## ZnAlAsSe in R3m
r2SCAN+rVV10 results
density: 4.53 g/cm³
energy above competing phases: 1 meV/atom
cohesive energy: 3.51 eV/atom

## AlIn3SnO8 in Cm
r2SCAN meta-GGA results
density: 5.823 g/cm³
mean distance to the nearest neighbour: 1.963 Å
lattice constant b: 3.258 Å
lattice constant c: 10.10 Å
β of the conventional cell: 124.4 °
mean distance from In to its 4 nearest neighbours: 2.101 Å

## amorphous Zr51Si36Y13 oxynitride with 46% N
r2SCAN+rVV10 results
remark: a learned potential made the glass
density: 4.731 g/cm³
Young's modulus: 140.773 GPa
mean coordination of the cations: 5.360
mean bond length: 2.077 Å
formation energy: -2.501 eV/atom

## K5AuI2Br2 in Cm
r2SCAN meta-GGA results
density: 3.373 g/cm³
mean distance to the nearest neighbour: 3.352 Å
lattice constant a: 16.04 Å
lattice constant b: 4.810 Å
lattice constant c: 11.81 Å
β of the conventional cell: 119.5 °

## Cu4TiTe4 in P-43m
r2SCAN meta-GGA results
density: 6.30 g/cm³
cohesive energy: 3.60 eV/atom

## non-crystalline Ti0.61Nb0.39O2.195
r2SCAN+rVV10 results
remark: a learned potential made the glass
density: 4.19 g/cm³

## SnSiO4 in P2
r2SCAN+rVV10 results
density: 4.64 g/cm³
energy above competing phases: 93 meV/atom
cohesive energy: 5.69 eV/atom

## NaCuO2 in C2/m
r2SCAN meta-GGA results
density: 4.32 g/cm³
cohesive energy: 3.82 eV/atom

## ordered InSb0.75P0.25 in Pmm2
r2SCAN+rVV10 results
density: 5.52 g/cm³
energy above competing phases: 25 meV/atom
cohesive energy: 3.03 eV/atom
states at Fermi level: 0.00 per eV per atom

## La2ZnRhSe6 in R-3m
r2SCAN+rVV10 results
density: 6.02 g/cm³
energy above competing phases: 346 meV/atom
cohesive energy: 4.37 eV/atom
states at Fermi level: 0.36 per eV per atom

## Na4Y2ScInSe8 in C2/m
HSE06 hybrid DFT results
density: 4.469 g/cm³
mean distance to the nearest neighbour: 2.838 Å
lattice constant a: 13.99 Å
lattice constant b: 8.091 Å
lattice constant c: 8.382 Å
β of the conventional cell: 123.8 °

## Ca2Pd2Si in Fdd2
DFT-LDA results
density: 5.39 g/cm³
energy above competing phases: -16 meV/atom
states at Fermi level: 0.30 per eV per atom

## pseudobrookite Ga2TiO5
r2SCAN meta-GGA results
density: 5.00 g/cm³
cohesive energy: 5.58 eV/atom

## Nb3OsO in Im-3
r2SCAN meta-GGA results
density: 10.89 g/cm³
energy above competing phases: 270 meV/atom
cohesive energy: 6.81 eV/atom
states at Fermi level: 0.65 per eV per atom

## ordered Ca2Ta0.5Nb0.5N3 in C2
r2SCAN meta-GGA results
density: 4.673 g/cm³
mean distance to the nearest neighbour: 2.102 Å
lattice constant a: 10.33 Å
lattice constant b: 6.730 Å
lattice constant c: 5.933 Å
β of the conventional cell: 116.8 °

## non-crystalline As32Ge32Se36
r2SCAN+rVV10 results
remark: a learned potential made the glass
density: 4.67 g/cm³